DFT results

When Fe2MnPd5Pt2 (P4mm) (on the lattice of MnFe2Pt2Ni5) is calculated with DFT (PBEsol), the mean distance to the closest neighbouring atom is 2.492 Å and the mean distance between the palladium site and the 12 closest atoms is 2.566 Å.
We ran HSE06 hybrid DFT on a (010)-oriented surface of Pb2S3Sn (Pmmn) (18.6 Å film) and found that its mean distance to the closest neighbouring atom is 2.685 Å, its slab thickness between the outermost nuclei is 16.71 Å and its smallest interatomic separation is 2.470 Å.
When W2PtAl3 (R-3m) (on the lattice of Ta2PtAl3) is calculated with r2SCAN meta-GGA, the mean distance to the closest neighbouring atom is 2.586 Å and the mean distance between the tungsten site and the 16 closest atoms is 3.015 Å.